Simulation summary

r²SCAN gives Cs3K2ScF9 [P-3m1] a density of states at the Fermi energy of 0.43 per eV per atom.